Calculated properties

Formula, Symmetry, Method, Result
SrNbNO2, P4mm, HSE, volume of the unit cell 70.03 Å³; number of formula units Z 1
Sr2FeAgO6, R-3, WC, "volume of the unit cell (hexagonal axes, Z = 3) 366.7 Å³; volume per atom 12.22 Å³"
NaLaIn2Br6, "R3, #146", PET-OMAD-S (machine-learned potential), "volume of the unit cell (hexagonal axes, Z = 3) 1063 Å³; volume per atom 35.44 Å³"
Pr2Ru3Ge5, P4/mnc, r²SCAN, volume of the unit cell (Z = 4) 726.8 Å³; volume per atom 18.17 Å³
La2CoNiSe6, "R-3, #148", GGA-PBE, volume of the unit cell (hexagonal axes) 649.4 Å³; number of formula units Z 3; volume per atom 21.65 Å³
MnCrTi(PO4)3, R3c, r2SCAN+U, "volume of the unit cell (hexagonal axes, Z = 6) 1319 Å³; volume per atom 12.21 Å³"
CrNb2O6, "P42/mnm, #136", r²SCAN, volume of the unit cell 200.5 Å³; number of atoms in the cell 18; volume per atom 11.14 Å³
Sr6SnO8, "Fm-3m, #225", HSE, volume of the unit cell 1036 Å³; number of formula units Z 4